First-principles data

| Crystal | Space group | Case | Theory | Remark | Result |
|---|---|---|---|---|---|
| In0.1875Al0.8125As/In0.25Ga0.75As0.5P0.5 on GaAs(001) | - | - | HSE06 + spin-orbit coupling | - | conduction band offset ΔEc (positive if lower in In0.1875Al0.8125As) -0.116 eV; valence band offset ΔEv (positive if lower in In0.25Ga0.75As0.5P0.5) -0.175 eV; computed Eg(In0.1875Al0.8125As) 1.848 eV; computed Eg(In0.25Ga0.75As0.5P0.5) 1.556 eV |
| SrIn4 | I4/mmm | bismuth dissolved at low concentration | DFT (r2SCAN) | it replaces In | E_sol at the solubility limit 0.81 eV; volume change ΔV 15.6 Å³ per solute atom |
| Ga4Sb3As | I-42m | - | r2SCAN + spin-orbit coupling | The undoped crystal's own electrons and holes change the coefficient by 10 μV/K or more up to 10¹⁸ per cm³ at 600 K and up to 10¹⁹ at 900 K, and the second set's often at heavier doping and lower temperature too. Those values, of which some even have their sign reversed, hang on the gap, and on giving electrons and holes the same relaxation time. r2SCAN usually makes a gap too narrow. HSE06 gives these bands a gap of 0.73 eV | intrinsic Seebeck coefficient along the a axis at 300 K -419 uV/K; intrinsic Seebeck coefficient along the a axis at 600 K -214 uV/K; intrinsic Seebeck coefficient along the a axis at 900 K -161 uV/K; undoped thermopower at 300 K with ∇T along c -411 uV/K; undoped thermopower at 600 K with ∇T along c -190 uV/K; undoped thermopower at 900 K with ∇T along c -128 uV/K |
| ScHfFeCo | P4mm | - | DFT (r2SCAN) | - | density 9.14 g/cm^3 |
| BaCa2MoN4 | Pbca | - | DFT (r2SCAN) | - | effective hole mass along the crystallographic c axis 5.7 m_0; hole effective mass along the b axis 7.0 m_0; hole eff. mass (a direction) 7.5 m_0 |
| Mo5B2As | I4/mcm | - | DFT (r2SCAN) | - | modulus of rigidity 108 GPa; modulus of elasticity in tension 286 GPa; Poisson's ratio 0.32; density 9.33 g/cm^3; bulk modulus 269 GPa; universal anisotropy 0.74 |
| Cs2NaAlCl6 | Fm-3m | - | rev-vdW-DF2 | - | cell volume per atom 27 Å³ per atom |
| MnFe3N4 | I-42m | - | DFT (r2SCAN) | - | logarithmic volume derivative of the magnetic moment 0.88; bulk modulus 158 GPa |
| AgBS2 | R3c | - | DFT (r2SCAN) | - | axial strain εa (%) at a volume strain of 1% 0.01; relative change in cell parameter c (%) for a relative volume change of 1% 0.98 |
| Nb6C | P-31m | cell parameters taken from Zr6C | DFT (PBEsol) | - | average nearest-neighbour interatomic distance 2.198 Å; first-shell ⟨d⟩ at the Nb site 2.198 Å |
| LaPS4 | I41/acd | Mg-for-La substitution, 8a site at (0, 0.25, 0.38) | r2SCAN+rVV10 with HSE06 band edges | - | unpaired-electron count n_unp at a net charge of +1 0.00; unpaired-electron count n_unp at a net charge of 0 1; unpaired-electron count n_unp at a net charge of -1 0.00 |
| wurtzite CuH | - | - | r2SCAN + spin-orbit coupling | The undoped crystal's own electrons and holes change the coefficient by 10 μV/K or more up to 10¹⁸ per cm³ at 600 K and up to 10¹⁹ at 900 K, and the second set's often at heavier doping and lower temperature too. Those values hang on the gap, and on giving electrons and holes the same relaxation time. r2SCAN usually makes a gap too narrow. HSE06 gives these bands a gap of 1.46 eV | intrinsic conductivity normalised by the relaxation time τ at 600 K 0.012 ×10¹⁸ per Ω m s; intrinsic conductivity normalised by the relaxation time τ at 900 K 0.23 ×10¹⁸ per Ω m s |